Calculated properties

formula, symmetry, functional, formation energy from the elements [eV atom⁻¹]
Mg5S2SeTe2, C2/m, r2SCAN meta-GGA, -1.3
HfRuPdGa, I-4m2, r2SCAN meta-GGA, -0.7
zinc-blende boron arsenide, -, HSEsol, -0.1
Co3YB2, P6/mmm, r2SCAN meta-GGA, -0.4
Al2GaGe, R3m, r2SCAN meta-GGA, 0.1
Ta2Ge, I4/mcm, PET-MAD-S 1.6 (machine-learned potential), -0.3
Ni(HSeO3)2·4H2O, C2/c, r2SCAN+U+rVV10, -1.1
Ga7Cu5Ca, Imm2, r2SCAN meta-GGA, -0.2
WK2Cl2F4, C2/m, r2SCAN+U, -2.5
Ga6Sc, P4/nbm, r2SCAN meta-GGA, -0.2
Ti4LaSr2NaO12, P-42m, r2SCAN meta-GGA, -3.4
BiMg2AsO6, Cmcm, r2SCAN meta-GGA, -2.1